compound  space group  functional  result
monoclinic Sr2Mg(BO3)2  C2/m, monoclinic  r²SCAN  elastic stiffness constant C46 14.3 GPa
Sr4Pt2Zn3  C2/m  r²SCAN  elastic stiffness constant C44 13.2 GPa; elastic stiffness constant C55 20.5 GPa; elastic stiffness constant C66 21.8 GPa; elastic stiffness constant C15 -1.7 GPa; elastic stiffness constant C25 -3.2 GPa; elastic stiffness constant C35 8.2 GPa
TaNbNi  Fmmm  r²SCAN  elastic stiffness constant C44 67.8 GPa; elastic stiffness constant C55 89.4 GPa; elastic stiffness constant C66 82.6 GPa
Y2Pd9Sn  P4/mmm  r²SCAN  elastic stiffness constant C11 204 GPa; elastic stiffness constant C12 113 GPa; elastic stiffness constant C13 120 GPa; elastic stiffness constant C33 201 GPa; elastic stiffness constant C44 75.0 GPa; elastic stiffness constant C66 65.6 GPa